DFT results

crystal & symmetry & case & functional & remark & magnetic moment [μB per atom] \\
\hline
Cs$_2$WNBr$_5$ & I4mm & - & hybrid DFT (HSE06) & - & 0.00 \\
MnSiO3 & P21/c & - & r2SCAN+U & - & 0.00 \\
Cs2TeSe3 & P21/c & - & r2SCAN+rVV10 & - & 0.00 \\
CuS2O6F2 & P-1 & - & r2SCAN+rVV10 & - & 0.00 \\
cryolite-type Na$_3$CuF$_6$ & - & - & r2SCAN+U & the magnetic order is undecided & 0.20 \\
Sr$_3$PtTe$_4$ & P$\bar{1}$ & - & DFT (r2SCAN) & - & 0.00 \\
Th$_2$OsGa & Fm$\bar{3}$m & - & DFT (r2SCAN) & - & 0.00 \\
CePdGe & P6$_3$/mmc & - & DFT (r2SCAN) & - & 0.00 \\
L12 CrPd$_3$ & Pm$\bar{3}$m & -1.5% [001] uniaxial strain, lateral dimensions fixed & DFT-PBEsol & - & 0.00 \\
Zn3TiO5 & P63/mmc & - & DFT (r2SCAN) & - & 0.00 \\
Zr$_6$CoGe$_2$ & P$\bar{6}$2m & - & DFT (r2SCAN) & - & 0.10 \\
C$_{14}$H$_{20}$MnN$_2$O$_{10}$ & P$\bar{1}$ & - & DFT (r2SCAN) & - & 0.11 \\
Si15C12N4 & I-43m & - & DFT (r2SCAN) & - & 0.00 \\
CuTa$_2$F$_{12}$ & P$\bar{1}$ & - & r2SCAN+U+rVV10 & - & 0.07 \\
MnNiSe$_2$O$_8$ & P$\bar{3}$m1 & - & DFT (r2SCAN) & not the ground state & 0.58 \\
V$_2$Ni$_{12}$Si$_7$ & P$\bar{3}$ & - & DFT-PBEsol & - & 0.21 \\
gadolinium monophosphide & Fm$\bar{3}$m & (1 1 0)-oriented surface, slab thickness = 10.0 Å & LDA (VWN) & - & 3.49 \\
MnFe$_8$Co$_3$Pd$_4$ & P4mm & - & HSEsol & - & 2.21 \\
Hg$_9$Sc$_2$Ge$_4$F$_{24}$ & P$\bar{1}$ & - & r2SCAN+D4 & - & 0.00 \\
Ca$_4$Ga$_2$SnN$_6$ & C2/m & - & DFT (r2SCAN) & - & 0.00 \\
InGaTe & P3m1 & - & rev-vdW-DF2 & - & 0.00 \\
RbFeF$_6$ & R$\bar{3}$m & - & RS-DDH & - & 0.38 \\
Nb$_2$Cr$_2$C$_3$ & C2/m & - & DFT (r2SCAN) & - & 0.00 \\
GdAu$_3$O$_6$ & P31m & - & hybrid DFT (HSE06) & the magnetic order is undecided & 0.70 \\
SnNi4Nd & Cmmm & - & DFT-PBEsol & - & 0.53 \\
VFe$_2$Pd & P4/mmm & - & DFT (r2SCAN) & - & 0.70 \\
Y$_2$Ni$_{12}$P$_7$ & P$\bar{6}$ & - & DFT (r2SCAN) & - & 0.00 \\
Hf$_3$CuO & Cmcm & - & DFT (r2SCAN) & - & 0.00 \\
AgMnAs$_2$O$_7$ & C2 & - & r2SCAN+U & the magnetic order is undecided & 0.00 \\
CuMnS$_2$ & I$\bar{4}$2d & - & DFT (r2SCAN) & - & 1.00 \\
orthorhombic MgGeN2 & Pna21 & - & DFT (r2SCAN) & - & 0.00 \\
ZnGeC & P$\bar{1}$ & - & DFT (r2SCAN) & - & 0.00 \\